| compound | symmetry | functional | calculated minimum direct gap minus fundamental gap with the LAK functional [eV] |
|---|---|---|---|
| LuSI | Pmmn, no. 59 | LAK | 0.00 |